First-principles data

Q: What does PBEsol+DMFT give for Ni4Au (space group R-3m) (at 4 GPa)?
A: The Sommerfeld parameter γ is 123.40 mJ/(mol K²).

Task: estimate the r2SCAN meta-GGA result for IrMn3 (space group #123).
Answer: energy above the convex hull 0.0 meV atom⁻¹, cohesive energy 4.57 eV/atom, DOS at the Fermi level 0.37 per eV per atom, band value of the electronic specific heat coefficient 3.52 mJ/(mol K²), crystal density 10.67 g/cm³ and formation energy with SOC -0.359 eV/atom
Experimentally, IrMn3 (L12 (AuCu3 type), Pm-3m) has a density of 11070 kg/m³.

Task: estimate the r2SCAN meta-GGA result for CuNiCa2As2 (space group #187).
Answer: energy above the convex hull 5 meV atom⁻¹, cohesive energy 4.00 eV/atom, DOS at the Fermi level 0.38 per eV per atom, band value of the electronic specific heat coefficient 5.40 mJ/(mol K²) and crystal density 4.97 g/cm³

Task: estimate the r2SCAN meta-GGA result for Sn2NiCo (space group #10).
Answer: energy above the convex hull 39 meV atom⁻¹, cohesive energy 4.04 eV/atom, DOS at the Fermi level 0.44 per eV per atom, band value of the electronic specific heat coefficient 4.16 mJ/(mol K²), crystal density 8.68 g/cm³ and formation energy with SOC -0.064 eV/atom

Q: What does r2SCAN meta-GGA give for Ga5Nb2 (space group #127)?
A: The energy above the convex hull is 51 meV atom⁻¹, the cohesive energy is 4.18 eV/atom, the DOS at the Fermi level is 0.36 per eV per atom, the band value of the electronic specific heat coefficient is 6.02 mJ/(mol K²) and the crystal density is 7.45 g/cm³.

Task: estimate the PBEsol+DMFT result for a thin film exposing the (001) face of CoCr3 (roughly 8 Å in thickness, a {110} face of the cubic parent, outermost cobalt substituted with iron).
Answer: Sommerfeld parameter γ 38.596 mJ/(mol K²)

Task: estimate the r2SCAN meta-GGA result for AuCu3-type In3Sc (space group #221).
Answer: heat capacity at constant volume (50 K) 47.6 J/(mol K), heat capacity at constant volume (100 K) 79.6 J/(mol K), heat capacity at constant volume (200 K) 94.0 J/(mol K), heat capacity at constant volume (298 K) 97.2 J/(mol K), heat capacity at constant volume (600 K) 99.2 J/(mol K) and heat capacity at constant volume (1000 K) 99.6 J/(mol K)

Q: What does r2SCAN meta-GGA give for CuZr4Sb7 (space group #100)?
A: The energy above the convex hull is 0.0 meV atom⁻¹, the cohesive energy is 4.33 eV/atom, the DOS at the Fermi level is 0.42 per eV per atom, the band value of the electronic specific heat coefficient is 12.0 mJ/(mol K²), the crystal density is 7.70 g/cm³ and the formation energy with SOC is -0.619 eV/atom.

Task: estimate the PBEsol+DMFT result for CrWNb4 (space group #123).
Answer: Sommerfeld parameter γ 19.542 mJ/(mol K²)

Task: estimate the r2SCAN meta-GGA result for PdY (space group #63).
Answer: energy above the convex hull 0.0 meV atom⁻¹, cohesive energy 5.03 eV/atom, DOS at the Fermi level 0.65 per eV per atom, band value of the electronic specific heat coefficient 3.06 mJ/(mol K²) and crystal density 7.27 g/cm³

Task: estimate the r2SCAN meta-GGA result for Ag4SbS4 (space group #63).
Answer: energy above the convex hull 102 meV atom⁻¹, cohesive energy 2.96 eV/atom, DOS at the Fermi level 0.17 per eV per atom, band value of the electronic specific heat coefficient 3.60 mJ/(mol K²), crystal density 5.46 g/cm³ and formation energy with SOC -0.086 eV/atom

Q: What does r2SCAN meta-GGA give for La3MnSi2 (space group Pnma)?
A: The energy above the convex hull is 9 meV atom⁻¹, the cohesive energy is 4.66 eV/atom, the DOS at the Fermi level is 0.49 per eV per atom, the band value of the electronic specific heat coefficient is 6.90 mJ/(mol K²) and the crystal density is 5.38 g/cm³.

Task: estimate the PBEsol+DMFT result for GaPd2Zr (space group #225).
Answer: Sommerfeld parameter γ 6.300 mJ/(mol K²)

Q: What does PET-MAD, harmonic, on a structure that the potential relaxed and DFT didn't give for AlMgSr2N3 (space group #2)?
A: The upper-to-lower edge frequency ratio of the lowest phonon band gap (machine-learning potential, 1 if no gap) is 1.05, the EZP (ML potential) is 63.0 meV atom⁻¹ and the S_vib (298 K, MLIP) is 144.9 J/(mol K).

Task: estimate the PBEsol+DMFT result for the (11-20) facet of NbZrHf2N4 (space group #166) (7.9 Å thick film).
Answer: Sommerfeld parameter γ 9.944 mJ/(mol K²)

Task: estimate the PBEsol+DMFT result for L12 Co3Pt.
Answer: Sommerfeld parameter γ 81.36 mJ/(mol K²)

Q: What does r2SCAN meta-GGA give for Ti4Fe3Pd (space group P4/mmm)?
A: The energy above the convex hull is 27 meV atom⁻¹, the cohesive energy is 4.89 eV/atom, the DOS at the Fermi level is 0.65 per eV per atom, the band value of the electronic specific heat coefficient is 12.24 mJ/(mol K²) and the crystal density is 6.87 g/cm³.

Q: What does r2SCAN meta-GGA give for Mn4SrS8 (space group #166)?
A: The energy above the convex hull is 35 meV atom⁻¹, the cohesive energy is 4.01 eV/atom, the DOS at the Fermi level is 0.45 per eV per atom, the band value of the electronic specific heat coefficient is 13.9 mJ/(mol K²) and the crystal density is 3.17 g/cm³.

Task: estimate the PBEsol+DMFT result for a thin film exposing the (0001) face of Zn2Pt3 (roughly 11 Å in thickness, a {111} face of the cubic parent, outermost platinum substituted with nickel).
Answer: Sommerfeld parameter γ 15.255 mJ/(mol K²)

Q: What does r2SCAN meta-GGA give for La2Co3PtAs4 (space group P-4m2)?
A: The energy above the convex hull is 72 meV atom⁻¹, the cohesive energy is 4.76 eV/atom, the DOS at the Fermi level is 0.37 per eV per atom, the band value of the electronic specific heat coefficient is 8.8 mJ/(mol K²), the crystal density is 9.05 g/cm³ and the formation energy with SOC is -0.835 eV/atom.

Task: estimate the r2SCAN meta-GGA result for InPt2Ca8 (space group #12).
Answer: energy above the convex hull 57 meV atom⁻¹, cohesive energy 3.32 eV/atom, DOS at the Fermi level 0.61 per eV per atom, band value of the electronic specific heat coefficient 15.8 mJ/(mol K²), crystal density 4.04 g/cm³ and formation energy with SOC -0.540 eV/atom

Task: estimate the r2SCAN meta-GGA result for CaIn2Sn6 (space group C2/m).
Answer: energy above the convex hull 142 meV atom⁻¹, cohesive energy 2.99 eV/atom, DOS at the Fermi level 0.44 per eV per atom, band value of the electronic specific heat coefficient 9.27 mJ/(mol K²), crystal density 6.61 g/cm³ and formation energy with SOC -0.056 eV/atom

Q: What does r2SCAN meta-GGA give for CuSc3Si3 (space group #12)?
A: The energy above the convex hull is 13 meV atom⁻¹, the cohesive energy is 5.07 eV/atom, the DOS at the Fermi level is 0.45 per eV per atom, the band value of the electronic specific heat coefficient is 7.35 mJ/(mol K²) and the crystal density is 3.95 g/cm³.

Task: estimate the r2SCAN meta-GGA result for a-Zr32Cu31Ta19P18 (remark: a learned potential made the glass).
Answer: vibrational entropy at 300 K 4.08 k_B per atom and ZPE 32.3 meV atom⁻¹